First-principles data

| Crystal | Symmetry | Theory | Result |
|---|---|---|---|
| tetragonal W$_4$Ag | No. 87 | HISS | unit cell volume (Z = 2) 160.0 Å³ |
| tetragonal Li$_2$RbPS$_4$ | No. 121 | r2SCAN meta-GGA | conventional cell volume 360.8 Å³; number of formula units Z 2 |
| orthorhombic SiSSe | No. 46 | r²SCAN+D3(BJ) | unit cell volume (Z = 4) 317.2 Å³ |
| Na2MoF6 | C2/m | r²SCAN+U | unit cell volume (Z = 2) 343.4 Å³ |